Calculated properties

Ag₂ZnSiO₄ (I-4)
functional: r²SCAN
elastic constant (C16): -3.2 GPa

Nb₄PdIn (Cmmm)
functional: r²SCAN
elastic constant (C11): 227 GPa
elastic constant (C12): 119 GPa
elastic constant (C13): 145 GPa
elastic constant (C22): 274 GPa
elastic constant (C23): 103 GPa
elastic constant (C33): 245 GPa

Ba₆AsP₃ (R3)
functional: r²SCAN+rVV10
elastic constant (C11): 47.8 GPa
elastic constant (C12): 29.0 GPa
elastic constant (C13): 21.6 GPa
elastic constant (C33): 33.2 GPa
elastic constant (C44): 8.9 GPa
elastic constant (C14): 0.7 GPa

Zr₂InSb₃ (P-4m2)
functional: r²SCAN
elastic constant (C11): 161 GPa
elastic constant (C12): 67.7 GPa
elastic constant (C13): 49.7 GPa
elastic constant (C33): 170 GPa
elastic constant (C44): 38.7 GPa
elastic constant (C66): 93.1 GPa